Computed values

Crystal  Symmetry  System  Method  Remark  Result
CsNaThCl6  P-31c  -  r²SCAN with spin–orbit coupling  -  valence spin splitting 0.00 meV; valence spin splitting coefficient α 0.00 eV Å; conduction spin splitting 0.00 meV; conduction spin splitting coefficient α 0.00 eV Å
SmYGeI$_{2}$  P3m1, trigonal  -  r²SCAN+rVV10  -  volume 33.3 Å³ per atom
MoCo$_{10}$B$_{3}$  Fm$\bar{3}$m, cubic  -  DFT-r2SCAN  -  calculated band gap 0.00 eV
Mg$_{30}$NiMnO$_{32}$  P4/mmm, tetragonal  -  r²SCAN+U  -  energy above hull 5 meV/atom; density 3.76 g/cm³
Sc$_{4}$AsTe$_{3}$  Cmmm, orthorhombic  -  DFT-r2SCAN  -  phonon-limited resistivity at 300 K 45.0 μΩ cm
Pd$_{2}$Ni$_{3}$In$_{3}$  P$\bar{6}$2m, hexagonal  -  DFT-r2SCAN  without LO-TO splitting  highest zone-center phonon 242 cm⁻¹
Nb$_{4}$Mo$_{3}$Cr  P4/mmm, tetragonal  zirconium incorporated on the niobium sublattice (8-fold site), 1 of 16 replaced  DFT-r2SCAN  -  density of states within about 0.4 eV of the Fermi level 0.836 states/eV per atom
zinc metavanadate  Pbcn, orthorhombic  temp. 600 K  DFT-r2SCAN  -  lattice thermal conductivity within one 100 nm grain (a) 1.8 W/(m K); lattice thermal conductivity within one 100 nm grain (b) 1.6 W/(m K); lattice thermal conductivity within one 100 nm grain (c) 2.8 W/(m K)